r2SCAN + spin-orbit coupling gives MnZrV2O6 (P1) a spin magnetisation of 0.11 T. r2SCAN gives the LaAg5Zn7(100) surface (C2) (13.7 Å slab) a WF of 4.10 eV. r2SCAN gives V2WPd (Cmmm) a DOS(EF) of 0.83 per eV per atom. r2SCAN gives La2Pd3Ge2 (C2/m) an avg. Bader vol. (La) of 21.9 Å³, an avg. Bader vol. (Pd) of 20.7 Å³ and an avg. Bader vol. (Ge) of 19.5 Å³. HSE06 gives CuBe2GaSe4 (I-4) a calculated min. direct gap of 2.49 eV. r2SCAN gives Fe5IrPt2 (I4/mmm) a d ln M/d ln V of 0.41 and an incompressibility K of 206 GPa. HSE06 gives Ti2Mo2N3 (I4/mmm) a D(E) averaged from about 0.4 eV below to about 0.4 eV above EF of 0.314 states/eV per atom. r2SCAN+D3(BJ) gives ZrMo2O8 (C2/m) (ε = +1.6% along [001], all other strain components zero) an electron effective mass of 1.01 m_0. r2SCAN+rVV10 gives a-La0.55Si0.45O1.72 (remark: a learned potential made the glass) a high-frequency dielectric constant of 3.39 and a static relative permittivity of 16.5. r2SCAN+rVV10 gives P-3m1 MgCl2(0001) covered by P42/mnm IrO2(110) (remark: this method failed a lab check: work of separation) an interfacial work of separation of 0.303 J/m². r2SCAN with HSE06 band edges predicts that O vacancy in Ba7Zr(BO3)6 (R-3) (site 18f at 0.04 0.87 0.17) has an E_ZPL (electron capture, initial charge +2) of 2.90 eV, a Franck–Condon shift for electron capture at charge +2 of 1.87 eV, a ⟨ħω⟩ (e⁻ capture, initial q = +2) of 46 meV, a lower-bound estimate of the Huang–Rhys parameter S for electron trapping in charge state +2 of 40.6, a classical electron capture barrier ΔEb (initial charge +2) of 0.14 eV and a peak emission energy Eem for electron capture at charge +2 (if radiative) of 1.03 eV. r2SCAN gives ordered Ga0.125Al0.875N (Cm) a nb of 2.067 and a n (E ∥ a) of 2.111.